Within PBEsol+DMFT at 600 K with a fixed double counting, paramagnetic, NiCoS4 (P2/m) (double counting: fixed, kelvin: 600) is found to have a paramagnet's gap by DMFT of 0.0 eV, a mass enhancement by DMFT of 2.4, an electronic heat capacity coefficient γ by DMFT, per formula unit of 27.6 mJ/(mol K²), a paramagnet's largest lasting local moment along one axis by DMFT of 0.8 μB and a largest instantaneous local moment along one axis by DMFT of 1.52 μB. AuTl₅S₂ (gold thallium sulfide) (#140) was studied in r2SCAN, where its energy of formation equals -0.28 eV per atom. Ga₆N₅P (#156) was studied in PET-OMat-S (machine-learned potential), where its energy of formation equals -0.37 eV per atom. Measurements on Zn (P63/mmc) find a plasma energy of 10 eV and a plasma energy of 10.01 eV. hcp Zn (P63/mmc) was studied in PBEsol, where its density of states within about 0.2 eV of the Fermi level equals 0.180 states/eV per atom, its mean Fermi velocity equals 14.65 10⁵ m/s, its Drude plasma energy (mean over directions) equals 9.226 eV, its Drude plasma energy (in the basal plane) equals 8.536 eV, its Drude plasma energy (along c) equals 10.47 eV and its resistivity times mean free path, ρλ (mean over directions) equals 9.194 10⁻¹⁶ Ω m². Within r²SCAN+U, BiMnO(AsO₄) (#2) is found to have a largest atomic moment of 4.22 μB, a magnetisation of 0.00 T and a lead of parallel spins over the best other order of -3 meV per magnetic atom. Experiment gives HgSe (F-43m) a cohesive energy of 1.82 eV per atom (298 K). Experiment gives HgSe (tiemannite, F-43m) a density of 8.3 g/cm³. Within r²SCAN+rVV10, HgSe (R-3) is found to have a density of 7.08 g/cm³ and a cohesive energy of 1.87 eV/atom. Within r2SCAN, La₃Rh₂Si₃ (lanthanum rhodium silicide) (#63) (spin polarization neglected) is found to have a volume of 22.4 Å³ per atom. Within phonons alone in r²SCAN, at 300 K, LiPdH₂ (lithium palladium hydride) (#123) is found to have a mean free path of electrons at 300 K in r2SCAN of 24.4 nm. BaSrBiSbO6 (F-43m) was studied in DD-r²SCANH with spin-orbit coupling, where its calculated band gap equals 3.22 eV. Ba2LuBiO6 (I4/m) was studied in HSE06, where its calculated band gap equals 3.39 eV. Within r2SCAN, Dy₂SbO₂ (#139) is found to have a density of 8.17 g/cm³, an energy above competing phases of -40 meV/atom and a states at Fermi level of 0.12 per eV per atom. Within r2SCAN, CaPtN (P42/mmc) is found to have a resistivity at 300 K of a square wire 8 nm wide in r2SCAN of 5.6 μΩ cm.